DFT results

Rb2Pt3S4 (rubidium platinum sulfide) (space group #69), at 300 kelvin | r²SCAN+rVV10 | upper cut-off frequency enclosing 50% of the integrated spectral thermal conductivity κ(ω) for 100 nm grains: 68 cm-1 | upper cut-off frequency enclosing 90% of the integrated spectral thermal conductivity κ(ω) for 100 nm grains: 159 cm-1